{"compound": "calcite-type AlBO3", "method": "DFT-r2SCAN", "E_onset (α = 10 μm⁻¹) [eV]": 8.151, "R(589 nm) [%]": 7.152, "n at 589 nm": 1.730, "Im(ñ) at 589 nm": 0.000}
{"compound": "Hf5Ge3", "space_group": "P6_3/mcm, no. 193", "method": "DFT-r2SCAN", "calculated bandgap energy [eV]": 0.00, "measured": "band gap 0 eV (metallic, no gap)"}
{"compound": "BaLa2Ti3O10", "space_group": "Cmcm", "method": "DFT-HSE06", "electronic contribution to the dielectric constant": 4.58, "refr. index": 2.14, "optical anisotropy Δn": 0.072, "sub-bandgap reflectance": 0.132, "electronic polarizability volume [Å³ per formula unit]": 27.7}
{"compound": "P6_3/mmc Cr2AlC(0001) deposited on I4/mcm Zr2Si(001), coincidence cell 2", "method": "r2SCAN+rVV10", "work of separation per unit area [J m-2]": 4.44, "smallest cross-interface atomic separation [Å]": 2.26, "contact potential difference Φ(Cr2AlC) − Φ(Zr2Si) [eV]": -0.0227}
{"compound": "α-VO(TeO3)", "system": "calculated at 600 K", "method": "r2SCAN+U", "50% thermal conductivity accumulation frequency [cm^-1]": 57, "90% thermal conductivity accumulation frequency [cm^-1]": 200}
{"compound": "Sr2LaSbO6", "space_group": "P2_1/c, no. 14", "method": "an estimate of Ce³⁺'s light (r2SCAN+U ΔSCF and a learned potential's force constants)", "estimated ΔE_Stokes(Ce³⁺) [eV]": 0.26, "estimated spectral width of each of the two luminescence bands of trivalent cerium at room temperature [meV]": 236}
{"compound": "BaYFe4O7", "space_group": "C2, no. 5", "method": "r2SCAN+U shifted to the HSE06 gap", "static refractive index n(0)": 2.13, "electronic contribution to the dielectric constant": 4.52, "n at 589 nm": 2.84, "long-wavelength birefringence": 0.272, "Δn(589 nm)": 1.687, "threshold energy for direct absorption of 1 per micrometer [eV]": 2.07}
{"compound": "MgFeGeO4", "space_group": "Imma", "method": "r2SCAN+U", "shear modulus μ [GPa]": 85.4, "tensile modulus [GPa]": 221, "lateral contraction ratio ν": 0.30, "mass density [g/cm³]": 4.95, "bulk modulus B [GPa]": 181, "universal anisotropy index A^U": 0.16}
{"compound": "amorphous Al38Zr35Si27 oxide", "method": "r2SCAN+rVV10", "remark": "a learned potential made the glass", "Cahill–Pohl κ_min at room temperature [W/m·K]": 1.1, "high-temperature minimum thermal conductivity (Cahill model) [W/m·K]": 1.3, "longitudinal sound speed cL [km s⁻¹]": 6.05, "transverse sound speed cT [km s⁻¹]": 3.31}
{"compound": "Li2SrGeS4", "space_group": "I-42m, no. 121", "system": "missing strontium atom, Δμ at the growth limit of lowest defect ΔHf", "method": "r2SCAN with HSE06 band edges", "remark": "further charges may be stable", "midgap formation energy [eV]": 0.81}
{"compound": "Na4Li5(BO3)3", "space_group": "C2/c, no. 15", "system": "calculated at 300 K", "method": "DFT-r2SCAN", "50% thermal conductivity accumulation frequency [cm^-1]": 66, "90% thermal conductivity accumulation frequency [cm^-1]": 213}
{"compound": "Fe7Rh", "space_group": "Im-3m", "method": "DFT-r2SCAN", "interband part of Im ε(ω) at a photon energy of 3 eV": 14, "interband part of Im ε(ω) at a photon energy of 5 eV": 6.0}
{"compound": "Ba3V1.5P0.5O8", "space_group": "R-3m, no. 166", "system": "chemically disordered alloy", "method": "DFT-HSE06", "calculated bandgap energy [eV]": 5.32}
{"compound": "Na6PbBr8", "space_group": "Fm-3m, no. 225", "method": "DFT-HSE06", "calculated Eg (direct) [eV]": 4.73, "calculated band gap including spin-orbit coupling [eV]": 3.82, "calculated Eg^dir (with SOC) [eV]": 4.16}
{"compound": "K2Hf2O5", "space_group": "Pnna, no. 52", "method": "DFT-r2SCAN", "conduction-band density-of-states effective mass [mₑ]": 2.5, "effective density of states for electrons at room temperature [cm^-3]": 1e+20, "energy separation to the next conduction band [eV]": 0.00, "effective mass of a hole (m*h) [mₑ]": 5.6, "mdh* [mₑ]": 13, "effective density of states for holes at room temperature [cm^-3]": 1.2e+21}
{"compound": "K4NaCd3F12", "space_group": "Im-3m, no. 229", "method": "DFT-r2SCAN", "magnetisation μ0M [T]": 0.036, "spin polarisation at the Fermi level [%]": -99}